First-principles data

Pd2Pt2Cu3 (C2/m) was studied in r²SCAN, where its conventional cell volume (Z = 2) equals 191.0 Å³ and its volume per atom equals 13.64 Å³. Within vdW-DF-cx, alpha-BeCl2 (Ibam) is found to have a conventional cell volume (12 atoms) of 277.2 Å³. Ta2MnFe3 (P63/mmc) was studied in r²SCAN, where its unit-cell volume (Z = 2) equals 162.1 Å³ and its volume per atom equals 13.51 Å³. Within r²SCAN, Sc3ReAu2 intermetallic (P-3m1) is found to have a volume of the unit cell (6 atoms) of 110.2 Å³ and a volume per atom of 18.36 Å³. Within r²SCAN, MgAlPS (Pmc21) is found to have a conventional cell volume (Z = 4) of 345.1 Å³. barium calcium fluoride (BaCaF4) (R-3m) was studied in PBE, where its volume of the unit cell (hexagonal axes) equals 624.5 Å³ and its number of formula units Z equals 6. C54 TiGe2 was studied in PBEsol, where its conventional cell volume equals 371.7 Å³ and its number of formula units Z equals 8. magnesium iron vanadium oxide (MgFe4V2O12) (Cm) was studied in r2SCAN+U, where its conventional cell volume (38 atoms) equals 459.0 Å³. Within r²SCAN, lanthanum iridium germanide (La2Ir3Ge) (R-3m) is found to have a unit-cell volume (hexagonal axes) of 344.3 Å³ and a number of formula units Z of 3. Within r²SCAN, lithium bismuth indium sulfide (Li2BiInS4) (C2/c) is found to have a cell volume V of 649.9 Å³, a number of atoms in the cell of 32 and a volume per atom of 20.31 Å³. Within Tersoff (force field), low quartz (SiO2) is found to have a conventional cell volume of 123.7 Å³ and a number of atoms in the cell of 9. TaMoRh2 intermetallic (P4/mmm) was studied in PBEsol, where its volume of the conventional unit cell equals 177.7 Å³ and its number of formula units Z equals 3. LaRhSn3 intermetallic (I4mm) was studied in r²SCAN, where its volume of the unit cell (10 atoms) equals 251.2 Å³. KV2O4(IO3)3 (Ima2) was studied in PBEsol, where its cell volume V (76 atoms) equals 1104 Å³. Within PBEsol, TaNbCo4 (P-6m2) is found to have a cell volume (24 atoms) of 293.5 Å³. Mg2PCl (Pna21) was studied in r2SCAN+rVV10, where its unit-cell volume equals 391.4 Å³ and its number of atoms in the cell equals 16. Within MACE-MPA-0 (machine-learned potential), Ba5Sb2OSe (P4/mmm) is found to have a unit cell volume of 342.4 Å³ and a number of atoms in the cell of 9. Within PBEsol, HgBe2S2Te (P3m1) is found to have a unit cell volume (Z = 2) of 237.0 Å³. lead germanide (PbGe) (F-43m) was studied in r²SCAN, where its unit cell volume (8 atoms) equals 257.6 Å³. magnesium cadmium zinc oxide (Mg2CdZn2O5) (I-4m2) was studied in r²SCAN, where its cell volume equals 252.8 Å³ and its number of formula units Z equals 2. beryllium zinc phosphide (Be2Zn2P3) (R-3m) was studied in r²SCAN, where its conventional cell volume (hexagonal axes, Z = 3) equals 337.9 Å³ and its volume per atom equals 16.09 Å³. ZnGa2SnP4 (P-42m) was studied in r²SCAN, where its volume of the unit cell equals 171.0 Å³ and its number of formula units Z equals 1. Within PET-MAD-S 1.6 (machine-learned potential), Zr3TiC2In2 (P3m1) is found to have a unit-cell volume of 140.8 Å³ and a number of formula units Z of 1. YAu5Al2 intermetallic (I4/mmm) was studied in SG4, where its cell volume V equals 280.6 Å³ and its number of atoms in the cell equals 16. Sc3BSe6 (C2/m) was studied in r2SCAN+rVV10, where its cell volume V (40 atoms) equals 907.2 Å³. MgCdGe2O4 (Pm) was studied in PBE, where its unit cell volume equals 144.7 Å³ and its number of atoms in the cell equals 8. Cd3IrAu2 intermetallic (P4/mmm) was studied in r2SCAN+D3(BJ)-ATM, where its cell volume V (6 atoms) equals 106.7 Å³. Within r²SCAN, W3Mo intermetallic (Pm-3m) is found to have a cell volume of 64.78 Å³ and a number of atoms in the cell of 4. Within r2SCAN+rVV10, AgIn3P2Te2 (P-4m2) is found to have a unit cell volume (Z = 1) of 233.6 Å³. Within r²SCAN, K2Mg(TeO3)2 (R-3m) is found to have a cell volume (hexagonal axes, Z = 3) of 550.4 Å³. Within r²SCAN, PtS (P42/mmc) is found to have a unit cell volume of 74.68 Å³, a number of formula units Z of 2 and a volume per atom of 18.67 Å³. vanadium oxide (V9O22) (P-1) was studied in r2SCAN+U, where its volume of the unit cell equals 1524 Å³, its number of formula units Z equals 4 and its volume per atom equals 12.29 Å³.